First-principles data

Formula	Space group	Theory	Result
VMnCAs	P-3m1	r²SCAN	ΔE<sub>hull</sub> 192 meV atom⁻¹; cohesive energy 4.93 eV atom⁻¹; electronic DOS g(E<sub>F</sub>) 0.35 per eV per atom; unenhanced Sommerfeld coefficient γ 3.28 mJ/(mol K²); theoretical density 6.76 g/cm³
Fr2EuAgBr6	Fm-3m	r2SCAN+rVV10	ΔE<sub>hull</sub> 0.0 meV atom⁻¹; electronic DOS g(E<sub>F</sub>) 0.41 per eV per atom; unenhanced Sommerfeld coefficient γ 9.6 mJ/(mol K²); theoretical density 5.52 g/cm³; ΔH<sub>f</sub> (incl. SOC) -1.687 eV atom⁻¹